First-principles data

La-Pt-Cd compound LaPtCd₂ (Cmcm, #63) by r²SCAN → volume of the conventional unit cell (Z = 4) 373.4 Å³